Computed values

Calculations on NiLi4Si2O7 in #1 with r2SCAN+U yield an energy above hull of 45 meV/atom and a density of 3.05 g/cm³.
Calculations on Y2VO4(AsO4) in I-4m2 with r2SCAN meta-GGA (remark: signs depend on the cell's orientation) yield a Pockels coefficient (r13) of -1.10 pm/V and a Pockels coefficient (r51) of 0.02 pm/V.
With r2SCAN+rVV10, we obtain for BiLa3K4S8 in #166 a mean Bader basin volume (K) of 21.3 Å³, a mean Bader basin volume (La) of 21.3 Å³, a mean Bader basin volume (Bi) of 22.8 Å³ and a mean Bader basin volume (S) of 34.9 Å³.
Calculations on GaTi6O in #148 with MACE-MPA-0 (machine-learned potential) yield a shear modulus (Hill average) of 25.24 GPa, a Young's modulus (Hill average) of 71.13 GPa, an elastic constant C11 of 201.8 GPa, an elastic constant C12 of 103.9 GPa, an elastic constant C13 of 83.14 GPa and an elastic constant C33 of 230.0 GPa.
With r2SCAN with HSE06 band edges, we obtain for an IrSn2/c-BN(110) Schottky contact (remark: this method failed its lab check) an electron barrier of 2.44 eV and a hole barrier of 3.34 eV.
With PET-MAD-S 1.6 (machine-learned potential), we obtain for Al4InAs4Sb in #119 an elastic constant C44 of 44.41 GPa, a Poisson's ratio (Hill average) of 0.268, a Vickers hardness (empirical estimate) of 5.077 GPa, a longitudinal speed of sound in a polycrystal of 5.005 km/s, a transverse speed of sound in a polycrystal of 2.816 km/s and an elastic Debye temperature of 318.0 K.
Calculations on Ga3Ir3TiHf2Mg3 in #44 with HISS yield a calculated band gap of 1.68 eV.
With PBEsol+D3(BJ), we obtain for Ca2PbBr6 in P-31m a formation energy of -2.07 eV/atom.